First-principles data

orthorhombic BaY2AgAu2In3 [Amm2]; r2SCAN; λ at the reflectance dip 520 nm; dip reflectance 52 %
tetragonal BaLaFeTaO6 [I-4], -2.4% uniaxial strain along [100], other dimensions held; PBEsol; density of electronic states g(E) within roughly 0.2 eV on either side of the Fermi level 0.377 states/eV per atom; spin polarization near the Fermi level -100 %; maximum local spin moment 3.555 Bohr magnetons; uniaxial normal stress (compression negative) -6.256 GPa
NaF2H [P63/mmc]; AFQMC; cohesive energy per atom 3.665 eV atom⁻¹
orthorhombic EuICl [Pnma]; r2SCAN+rVV10; formation enthalpy -2.4 eV atom⁻¹
BaBiBS4 [C2/m]; r2SCAN; closest B–S contact distance 1.79 angstrom; closest Bi–S contact distance 2.51 angstrom; closest Ba–S contact distance 3.24 angstrom
orthorhombic Y12Ni5In [Immm]; r2SCAN; real dielectric function ε_1(633 nm) -2.2; optical dielectric constant (imaginary part, 633 nm) 17
tetragonal Sr2MgIn3Ga4 [P-4m2]; r2SCAN; real dielectric function ε_1(633 nm) 3.9; optical dielectric constant (imaginary part, 633 nm) 29
orthorhombic CoAuSnSe3 [Cmcm]; r2SCAN; PDOS(E_F) of cobalt 3d orbitals per eV per atom of Co 0.48; PDOS(E_F) of gold 5d orbitals per eV per atom of Au 0.16; PDOS(E_F) of tin 5s orbitals per eV per atom of Sn 0.13; PDOS(E_F) of tin 5p orbitals per eV per atom of Sn 0.10; PDOS(E_F) of selenium 4p orbitals per eV per atom of Se 0.24